Simulation summary

Crystal & Space group & System & Method & Median MFP of heat-carrying phonons [nm] & Median group velocity of heat-carrying phonons [km s⁻¹] & Median τ of heat-carrying phonons [ps] \\
\hline
AgB3O5 & Pna21 & at 600 K & r²SCAN & 1.0 & 1.9 & 0.59 \\
PSe & P21/c & at 300 K & r2SCAN+rVV10 & 11 & 1.3 & 7.8 \\
ordered Hg$_{0.5}$Cd$_{0.5}$Te & Pmn2$_1$, orthorhombic & at 300 K & r2SCAN+rVV10 & 7.8 & 1.2 & 5.9 \\
lutetium molybdenum oxide (Lu$_2$Mo$_3$O$_{12}$) & C2/c, monoclinic & at 600 K & r²SCAN & 2.9 & 2.1 & 1.5 \\
BiMgO3 & R3 & at 300 K & r²SCAN & 56 & 2.6 & 17 \\
LiGaW2O8 & P2/c & at 300 K & r²SCAN & 16 & 2.4 & 6.5 \\
La2TiVO6 & P21/c & at 600 K & r2SCAN+U & 28 & 3.2 & 9.3 \\
TbBi$_2$O$_4$I & P4/mmm, tetragonal & at 600 K & r²SCAN & 7.1 & 2.0 & 4.4 \\
mercury beryllium telluride (Hg$_2$BeTe$_3$) & Cmc2$_1$, orthorhombic & at 300 K & r2SCAN+rVV10 & 59 & 1.4 & 44 \\